DFT results

AuBi<sub>2</sub>GdO<sub>6</sub> [P2/m] by DFT-r2SCAN -> density 9.57 g/cm3, energy above the convex hull of competing phases -14 meV atom⁻¹, E<sub>coh</sub> per atom 4.58 eV atom⁻¹
O<sub>6</sub>Pb<sub>2</sub>WZn [Cm] by r²SCAN+rVV10 -> density 9.33 g/cm3, E<sub>coh</sub> per atom 5.16 eV atom⁻¹
CdHgMg [I4mm] by DFT-r2SCAN -> density 8.87 g/cm3, energy above the convex hull of competing phases 33 meV atom⁻¹, E<sub>coh</sub> per atom 1.20 eV atom⁻¹, N(E<sub>F</sub>) 0.31 per eV per atom
S<sub>2</sub>Si [P3<sub>2</sub>21] by DFT-PBEsol -> density 2.431 g/cm3, average distance from each atom to its closest neighbor 2.144 Å, unit-cell parameter a 5.681 Å, unit-cell parameter c 6.760 Å, average distance from the S site to its 2 nearest neighbors 2.146 Å; vs experimental value: S2Si (Ibam): density 2.02 g/cm³ (298 K)
CuLa<sub>2</sub> [C2/m] by DFT-r2SCAN -> density 6.32 g/cm3, E<sub>coh</sub> per atom 4.00 eV atom⁻¹
CsLaS<sub>2</sub> [R-3m] by r²SCAN+rVV10 -> density 4.32 g/cm3, energy above the convex hull of competing phases -128 meV atom⁻¹, E<sub>coh</sub> per atom 4.98 eV atom⁻¹
Sn3Ir2Te3 [R-3] by r²SCAN+rVV10 -> density 9.04 g/cm3, energy above the convex hull of competing phases 40 meV atom⁻¹, E<sub>coh</sub> per atom 4.55 eV atom⁻¹
AlFe<sub>2</sub>V [I4/mmm], without spin polarization by DFT-r2SCAN -> density 6.95 g/cm3, E<sub>coh</sub> per atom 4.61 eV atom⁻¹, N(E<sub>F</sub>) 0.044 per eV per atom
Gd<sub>2</sub>I<sub>3</sub>N [C2/m] by r²SCAN+rVV10 -> density 6.30 g/cm3, E<sub>coh</sub> per atom 4.64 eV atom⁻¹
B<sub>4</sub>MgMo<sub>4</sub> [P-4m2] by r²SCAN+rVV10 -> density 7.48 g/cm3, energy above the convex hull of competing phases 56 meV atom⁻¹, E<sub>coh</sub> per atom 6.09 eV atom⁻¹, N(E<sub>F</sub>) 0.34 per eV per atom
BiF<sub>6</sub>Tl [P-6m2] by DFT-r2SCAN -> density 8.91 g/cm3, E<sub>coh</sub> per atom 3.44 eV atom⁻¹
As<sub>2</sub>CrV [Pnnm] by DFT-r2SCAN -> density 6.36 g/cm3, energy above the convex hull of competing phases 14 meV atom⁻¹, E<sub>coh</sub> per atom 3.99 eV atom⁻¹, N(E<sub>F</sub>) 0.11 per eV per atom
Mg3Ti5C2O4 [R3m] by DFT-r2SCAN -> density 4.34 g/cm3, E<sub>coh</sub> per atom 5.92 eV atom⁻¹, N(E<sub>F</sub>) 0.205 per eV per atom
I-Cu<sub>2</sub>Se<sub>4</sub>W by r²SCAN+rVV10 -> density 6.33 g/cm3, E<sub>coh</sub> per atom 4.29 eV atom⁻¹
La<sub>2</sub>LiO<sub>6</sub>Sb [R-3] by DFT-r2SCAN -> density 6.60 g/cm3, energy above the convex hull of competing phases 12 meV atom⁻¹, E<sub>coh</sub> per atom 5.76 eV atom⁻¹
Heusler Co2NbAl [Fm-3m] by DFT-r2SCAN -> density 7.55 g/cm3, energy above the convex hull of competing phases -123 meV atom⁻¹, E<sub>coh</sub> per atom 5.33 eV atom⁻¹, N(E<sub>F</sub>) 0.20 per eV per atom
AlO<sub>4</sub>P [P6<sub>3</sub>] by DFT-r2SCAN -> density 2.09 g/cm3, energy above the convex hull of competing phases 13 meV atom⁻¹, E<sub>coh</sub> per atom 5.90 eV atom⁻¹; vs experimental value: AlO4P (P3121): density 2.57 g/cm³ (printed as specific gravity)
TlAs2O6 [P-31m] by r²SCAN+rVV10 -> density 6.63 g/cm3, energy above the convex hull of competing phases -48 meV atom⁻¹, E<sub>coh</sub> per atom 4.14 eV atom⁻¹
O<sub>2</sub>Os [Pbcn] by DFT-PBEsol -> density 11.98 g/cm3, N(E<sub>F</sub>) 0.44 per eV per atom; vs experimental value: O2Os (rutile, P42/mnm): density 11.4 g/cm³
Cd<sub>5</sub>PtSc<sub>3</sub> [P-6] by DFT-PBEsol -> density 8.17 g/cm3, N(E<sub>F</sub>) 0.55 per eV per atom
Al<sub>2</sub>CuITe<sub>3</sub> [Cm] by r²SCAN+rVV10 -> density 4.87 g/cm3, energy above the convex hull of competing phases 23 meV atom⁻¹, E<sub>coh</sub> per atom 3.42 eV atom⁻¹
La<sub>4</sub>P<sub>3</sub>Se [Pm-3m] by DFT-PBEsol -> density 5.641 g/cm3, average distance from each atom to its closest neighbor 2.991 Å, unit-cell parameter a 5.983 Å, average bond length from Se to its 6 closest atoms 2.991 Å, average bond length from P to its 6 closest atoms 2.991 Å
Ge<sub>2</sub>KPt<sub>2</sub> [I4/mmm] by DFT-r2SCAN -> density 8.46 g/cm3, E<sub>coh</sub> per atom 4.47 eV atom⁻¹, N(E<sub>F</sub>) 0.59 per eV per atom
LiRbS [P2<sub>1</sub>3] by DFT-r2SCAN -> density 2.75 g/cm3, energy above the convex hull of competing phases 49 meV atom⁻¹, E<sub>coh</sub> per atom 3.10 eV atom⁻¹